Simulation summary

Compound  Space group  System  Functional  Remark  Result
Ca1 Mg2 Pt1  Pnma  (100)-oriented surface, outermost layer 2 Mg, subsurface Pt  r²SCAN  -  γ_surf 1.03 J/m2
Au1 Bi2 Y1  I4/mmm  -  r²SCAN+rVV10  -  number of 6p electrons per bismuth atom in filled states 3.4; centre of gravity of the occupied Bi 6p states with respect to the Fermi energy -3.02 eV
Nb3 Se2  I4/mmm  -  r²SCAN+D4  -  energy of exfoliation 22.13 meV/Å^2
Y3IrAg2  P-3m1  (10-10) surface, 17.1 Å film  PBEsol  -  N(E) within ~0.2 eV of E_F 0.724 states/eV per atom
a-HfO2 with a Hf3Sc overlayer  -  -  r²SCAN with HSE06 band edges  a learned potential made the glass; doubtful  p-type SBH 4.39 eV
GdTa0.25Nb0.75O4  C2/c  random alloy  r²SCAN  -  formation energy per atom -3.44 eV/atom
Br6 Ce1 Li2 Tl1  R3  -  HSE06  -  theoretical E_g 4.38 eV
Ag1 Sb1 Sr2  Fm-3m  -  r²SCAN+rVV10 shifted to the HSE06 gap  -  static refractive index n(0) 5.92; ion-clamped dielectric constant 35.0; optical constant n at 589 nm 2.71; direct absorption edge (α = 1 μm⁻¹) 0.43 eV; theoretical absorption threshold measured from the band-gap energy 0.15 eV; direct absorption edge (α = 10 μm⁻¹) 0.60 eV
2H-MoS2  P63/mmc  F dopant on a S site  HSE06  The perfect crystal gains by a distortion that a defect or a carrier set off in another calculation, so it is probably unstable at 0 K, and these numbers are for the undistorted form  donor level (+1/0) above E_v 0.53 eV; donor level (+1/0) below E_c 0.82 eV
Re(0001)/CaCrO4(100) stack  -  -  r²SCAN+rVV10 with HSE06 band edges  this method failed a lab check: a barrier's change between two metals on one substrate  n-type SBH 0.188 eV; p-type SBH 3.37 eV
C1 Ni2  I4/mcm  at 8 GPa  r²SCAN-L  -  N(E) within ~0.2 eV of E_F 0.378 states/eV per atom
Rb1 S1 Se1 Tm1  R3m  -  r²SCAN+rVV10  -  energy separation between the two highest valence bands 0.00 eV
Am1 O12 Y6  R-3  -  r²SCAN  -  formation energy per atom -3.56 eV/atom
Ge2 Sb1 Se3  P21/m  at 600 K  r²SCAN+rVV10  -  cubic-to-harmonic force ratio in percent at classical thermal displacements 29; four-phonon scattering as a percentage of all scattering of heat-carrying phonons 21; coherence contribution to lattice thermal conductivity in percent 16
Al4 In1 P4 Sb1  R3m  +3% uniaxial strain along [11-20]  M08-HX  -  theoretical direct band gap 3.502 eV
Ge2 Pb1 Si2  Cm  -  SOGGA  -  N(E) within ~0.2 eV of E_F 0.113 states/eV per atom